Computed values

NSSb in No. 14
functional: r2SCAN+rVV10
remark: has imaginary modes; without LO-TO splitting
highest Γ-point phonon frequency: 2396 cm⁻¹

non-crystalline SiBNH (atomic ratio Si:B:N:H = 23:29:25:23, ρ = 1.845 g/cm³)
functional: r2SCAN+rVV10
remark: a learned potential made the glass; this method failed its lab check; its conductivities tend to be low
κ_AF(300 K): 0.708 W m-1 K-1
thermal diffusivity α at room temperature: 0.422 mm²/s

InO (indium oxide) in No. 139
functional: r²SCAN
mean atomic volume: 18 A^3/atom

Rb2CuF5 (rubidium copper fluoride) in No. 123
functional: r²SCAN
mean atomic volume: 18 A^3/atom